Calculated properties

## Cs₄La₃CeS₈ (R-3m)
r2SCAN+rVV10 results
VBM offset between the two spin channels: 2.00 eV
opposite-spin conduction band edge above the CBM: 0.03 eV

## P6/mmm YSi2(10-11) on R3m MoS2(0001)
r2SCAN+rVV10 results
smallest cross-interface atomic separation: 2.77 angstrom
interface dipole potential step ΔV: -0.48 eV

## InCmBr₆ (C2)
r2SCAN+rVV10 results
cell volume per atom: 33.4 Å3/atom

## MgSi₂B₆ (R3m)
r2SCAN results
mass per unit volume: 2.09 g/cc
energy above the convex hull of competing phases: 161 meV per atom
E_coh: 5.32 eV atom⁻¹